DFT results

According to PBE0, RbKNaSb (rubidium potassium sodium antimonide) (F-43m) has a unit cell volume of 556.1 Å³ and a number of formula units Z of 4.
According to HSE12s, Sc2HfS4 (scandium hafnium sulfide) (Cmmm) has a conventional cell volume of 272.6 Å³, a number of formula units Z of 2 and a volume per atom of 19.47 Å³.
At the MACE-MPA-0 (machine-learned potential) level, IrRuO4 (iridium ruthenium oxide) (P21/c) shows a unit cell volume (12 atoms) of 121.3 Å³ and a volume per atom of 10.11 Å³.
According to PBE, In2GaAl2As5 (indium gallium aluminum arsenide) (Cm) has a unit-cell volume of 515.9 Å³ and a number of formula units Z of 2.
At the HISS level, MgPb2 intermetallic (Pnma) shows a volume of the conventional unit cell of 332.6 Å³ and a number of atoms in the cell of 12.
At the Stillinger-Weber (force field) level, Cd3 S2 Se2 Zn1 (Cm) shows a unit cell volume of 399.4 Å³, a number of atoms in the cell of 16 and a volume per atom of 24.96 Å³.
According to LDA, Se1 Sr2 Te1 (P4/mmm) has a conventional cell volume of 127.7 Å³ and a number of formula units Z of 1.
At the HSE06 level, AuCuZn2 intermetallic (Pmmn) shows a volume of the unit cell of 116.4 Å³ and a number of formula units Z of 2.
At the r²SCAN level, ZnInGaS4 (zinc indium gallium sulfide) (I-4) shows a unit cell volume (14 atoms) of 314.6 Å³.
At the r2SCAN+rVV10 level, PmCd2F7 (I4/m) shows a unit cell volume of 1257 Å³, a number of formula units Z of 10 and a volume per atom of 12.57 Å³.
According to PBEsol, Fe6Al2N (iron aluminum nitride) (P4/mmm) has a unit cell volume (Z = 1) of 96.10 Å³.
At the LDA level, V2Pd intermetallic (P4/nmm) shows a conventional cell volume of 78.88 Å³ and a number of formula units Z of 2.
According to HSE06, MoCoRh5Al intermetallic (Pmmm) has a conventional cell volume (8 atoms) of 105.5 Å³.
At the PBEsol level, Sr3Hf2S7 (I4/mmm) shows a unit cell volume (24 atoms) of 585.4 Å³.
According to PBEsol, As4 In8 N1 Sb3 (P3m1) has a unit cell volume of 461.1 Å³, a number of formula units Z of 1 and a volume per atom of 28.82 Å³.
According to PBEsol, SrMg2Pd intermetallic (Cmcm) has a cell volume (Z = 4) of 392.2 Å³ and a volume per atom of 24.51 Å³.
According to PBEsol, TaNb3W4 intermetallic (I4mm) has a unit cell volume of 264.0 Å³ and a number of formula units Z of 2.
At the PBEsol level, Ag1 Ga1 Se1 Te1 (Cc) shows a volume of the conventional unit cell of 431.2 Å³ and a number of formula units Z of 4.
According to vdW-DF3-opt2, BaIr2As2 (barium iridium arsenide) (I4/mmm) has a unit cell volume (Z = 2) of 213.9 Å³ and a volume per atom of 21.39 Å³.
At the r²SCAN level, Sc2Se3 (scandium selenide) (Pnma) shows a unit cell volume of 426.4 Å³ and a number of formula units Z of 4.
At the PBEsol level, NaCaGa4P4 (sodium calcium gallium phosphide) (P-3m1) shows a volume of the conventional unit cell of 206.5 Å³ and a number of formula units Z of 1.
According to r2SCAN+rVV10, Ba2LaGeSe5 (Cmc21) has a cell volume V (36 atoms) of 1104 Å³ and a volume per atom of 30.68 Å³.
According to PET-OMat-S (machine-learned potential), Mn5Pt intermetallic (Cmmm) has a unit-cell volume of 154.2 Å³ and a number of atoms in the cell of 12.
At the PBEsol level, K2LaReN4 (potassium lanthanum rhenium nitride) (I-4) shows a cell volume V (16 atoms) of 318.4 Å³.
At the r2SCAN+U level, Ca4MnO5 (Cm) shows a volume of the unit cell (40 atoms) of 552.0 Å³.
According to r2SCAN+rVV10, ZnO (zinc oxide) (P42/mnm) has a unit cell volume of 98.53 Å³ and a number of atoms in the cell of 8.
At the r²SCAN level, K4Nb20WO55 (P4/m) shows a conventional cell volume of 1353 Å³ and a number of atoms in the cell of 80.
At the r²SCAN level, Bf-TiB shows a volume of the conventional unit cell (Z = 4) of 84.65 Å³ and a volume per atom of 10.58 Å³.
At the r²SCAN level, Ca2Y3TiO8 (Cm) shows a unit-cell volume of 369.9 Å³ and a number of formula units Z of 2.
According to r2SCAN+rVV10, Er2MgS4 (erbium magnesium sulfide) (Fd-3m) has a unit-cell volume of 1332 Å³ and a number of atoms in the cell of 56.
According to r²SCAN, Ca2Ti2SnO8 (calcium titanium tin oxide) (C2/m) has a volume of the unit cell (Z = 2) of 335.1 Å³ and a volume per atom of 12.89 Å³.
According to LDA, Sc3ZnS (scandium zinc sulfide) (Pm-3m) has a unit cell volume (5 atoms) of 103.1 Å³.